Calculated properties

Formula & Symmetry & Method & Energy separation to the next valence band of the same spin [eV] \\
\hline
PbEu2SnTe4 & P4/mmm & r2SCAN+rVV10 & 0.00 \\